r²SCAN+U run on NiTiO3 (space group R3c), at 600 K finished: lattice thermal conductivity (a) = 6.3 W/(m K), lattice thermal conductivity (b) = 6.3 W/(m K), lattice thermal conductivity (c) = 6.3 W/(m K)
r²SCAN+rVV10 run on BiMnSe2Br (space group Pnma), at 300 K finished: lattice thermal conductivity (a) = 0.94 W/(m K), lattice thermal conductivity (b) = 1.6 W/(m K), lattice thermal conductivity (c) = 0.71 W/(m K)
DFT-r2SCAN run on orthorhombic La₂CuTiS₅ (space group #36), T = 300 K finished: lattice thermal conductivity = 2.9 W/(m K), isotopically pure lattice thermal conductivity = 3.0 W/(m K), lattice thermal conductivity in 100 nm grains = 1.9 W/(m K), lattice thermal diffusivity = 1.6 mm²/s, isochoric heat capacity = 1.85 MJ/(m³ K), heat capacity weighted anharmonic linewidth percent of frequency = 2.0
r²SCAN+U run on Ni2GaSbO6 (space group R3), at 600 K finished: lattice thermal conductivity (a) = 6.1 W/(m K), lattice thermal conductivity (b) = 6.1 W/(m K), lattice thermal conductivity (c) = 6.4 W/(m K)
DFT-r2SCAN run on rhombohedral YCu₃S₃ (space group #148), T = 300 K finished: lattice thermal conductivity (a) = 1.3 W/(m K), lattice thermal conductivity (b) = 1.3 W/(m K), lattice thermal conductivity (c) = 1.1 W/(m K)
r²SCAN+rVV10 run on MgGaAlTe4 (space group I-4), at 300 K finished: lattice thermal conductivity = 4.3 W/(m K), isotopically pure lattice thermal conductivity = 4.4 W/(m K), lattice thermal conductivity in 100 nm grains = 2.5 W/(m K), lattice thermal diffusivity = 3.6 mm²/s, isochoric heat capacity = 1.21 MJ/(m³ K), heat capacity weighted anharmonic linewidth percent of frequency = 0.84
DFT-r2SCAN run on monoclinic BaMgP₂O₇ (space group #14), T = 300 K finished: lattice thermal conductivity (a) = 1.4 W/(m K)
DFT-r2SCAN run on Nb2O5 (space group P212121), at 300 K finished: lattice thermal conductivity (a) = 3.3 W/(m K), lattice thermal conductivity (b) = 2.1 W/(m K), lattice thermal conductivity (c) = 2.9 W/(m K); vs experiment: Nb2O5 (amorphous): thermal conductivity = 1.1 W/(m K) (film, 298 K, after heating to 500 C, picosecond thermoreflectance)
DFT-r2SCAN run on BaSi2B2O8 (space group Pnma), at 300 K finished: lattice thermal conductivity (a) = 3.7 W/(m K), lattice thermal conductivity (b) = 6.1 W/(m K), lattice thermal conductivity (c) = 4.0 W/(m K)
DFT-r2SCAN run on tetragonal ErBi₂O₄Cl (space group #123), T = 300 K finished: lattice thermal conductivity (a) = 9.1 W/(m K), lattice thermal conductivity (b) = 9.1 W/(m K), lattice thermal conductivity (c) = 1.1 W/(m K)
r²SCAN+rVV10 run on rhombohedral HfP₂Se₆ (space group #146), T = 300 K finished: lattice thermal conductivity (a) = 3.4 W/(m K), lattice thermal conductivity (b) = 3.4 W/(m K), lattice thermal conductivity (c) = 0.91 W/(m K)
DFT-r2SCAN run on SrCaB5O9Cl·H2O (space group P1), at 300 K finished: lattice thermal conductivity (a) = 2.0 W/(m K), lattice thermal conductivity (b) = 1.8 W/(m K), lattice thermal conductivity (c) = 1.9 W/(m K)
DFT-r2SCAN run on alpha-NaAlO2 (space group R-3m), at 300 K finished: lattice thermal conductivity (a) = 28 W/(m K), lattice thermal conductivity (b) = 28 W/(m K), lattice thermal conductivity (c) = 13 W/(m K)
r²SCAN+U run on ZnCo2SbO6 (space group P1), at 600 K finished: lattice thermal conductivity (a) = 3.2 W/(m K), lattice thermal conductivity (b) = 3.3 W/(m K), lattice thermal conductivity (c) = 2.9 W/(m K)
DFT-r2SCAN run on Y6SeO12 (space group R-3), at 600 K finished: lattice thermal conductivity = 3.1 W/(m K), isotopically pure lattice thermal conductivity = 3.1 W/(m K), lattice thermal conductivity in 100 nm grains = 2.5 W/(m K), lattice thermal diffusivity = 1.0 mm²/s, isochoric heat capacity = 2.93 MJ/(m³ K), heat capacity weighted anharmonic linewidth percent of frequency = 3.8
r²SCAN+rVV10 run on trigonal Gd₂SnI₂ (space group #164), T = 600 K finished: lattice thermal conductivity (a) = 2.3 W/(m K), lattice thermal conductivity (b) = 2.3 W/(m K), lattice thermal conductivity (c) = 0.34 W/(m K)
DFT-r2SCAN run on Pr3Si2O8Cl (space group C2/c), at 600 K finished: lattice thermal conductivity = 1.2 W/(m K), isotopically pure lattice thermal conductivity = 1.2 W/(m K), lattice thermal conductivity in 100 nm grains = 1.1 W/(m K), lattice thermal diffusivity = 0.46 mm²/s, isochoric heat capacity = 2.59 MJ/(m³ K), heat capacity weighted anharmonic linewidth percent of frequency = 6.5
r²SCAN+rVV10 run on BaAs2P (space group C2/m), at 300 K finished: lattice thermal conductivity = 2.3 W/(m K), isotopically pure lattice thermal conductivity = 2.3 W/(m K), lattice thermal conductivity in 100 nm grains = 1.6 W/(m K), lattice thermal diffusivity = 1.6 mm²/s, isochoric heat capacity = 1.45 MJ/(m³ K), heat capacity weighted anharmonic linewidth percent of frequency = 1.6
DFT-r2SCAN run on monoclinic Ca₅SnS₆ (space group #12), T = 600 K finished: lattice thermal conductivity = 2.4 W/(m K), isotopically pure lattice thermal conductivity = 2.4 W/(m K), lattice thermal conductivity in 100 nm grains = 1.9 W/(m K), lattice thermal diffusivity = 1.4 mm²/s, isochoric heat capacity = 1.73 MJ/(m³ K), heat capacity weighted anharmonic linewidth percent of frequency = 4.3
r²SCAN+rVV10 run on tetragonal CdZnSn₂As₄ (space group #82), T = 300 K finished: lattice thermal conductivity = 10 W/(m K), isotopically pure lattice thermal conductivity = 10 W/(m K), lattice thermal conductivity in 100 nm grains = 3.8 W/(m K), lattice thermal diffusivity = 6.8 mm²/s, isochoric heat capacity = 1.49 MJ/(m³ K), heat capacity weighted anharmonic linewidth percent of frequency = 1.3
r²SCAN+rVV10 run on Cs2CoFeS4 (space group Fddd), at 300 K (remark: These force constants put the top of the spectrum at 387 cm⁻¹, where frozen waves give 444, so the fit is doubtful) finished: lattice thermal conductivity (a) = 2.7 W/(m K), lattice thermal conductivity (b) = 0.81 W/(m K), lattice thermal conductivity (c) = 0.41 W/(m K)
DFT-r2SCAN run on trigonal CaMg₂P₂ (space group #164), T = 300 K finished: lattice thermal conductivity (a) = 8.7 W/(m K), lattice thermal conductivity (b) = 8.7 W/(m K), lattice thermal conductivity (c) = 7.6 W/(m K)
DFT-r2SCAN run on tetragonal Zn₂SnGeAs₄ (space group #82), T = 600 K finished: lattice thermal conductivity (a) = 7.0 W/(m K), lattice thermal conductivity (b) = 7.0 W/(m K), lattice thermal conductivity (c) = 7.4 W/(m K)
r²SCAN+U run on Ca2AlCrO5 (space group Ima2), at 300 K finished: lattice thermal conductivity = 5.0 W/(m K), isotopically pure lattice thermal conductivity = 5.0 W/(m K), lattice thermal conductivity in 100 nm grains = 3.9 W/(m K), lattice thermal diffusivity = 1.9 mm²/s, isochoric heat capacity = 2.63 MJ/(m³ K), heat capacity weighted anharmonic linewidth percent of frequency = 2.0